Task: estimate the r2SCAN result for ScMgAgAu [F-43m].
Answer: bulk modulus 94 GPa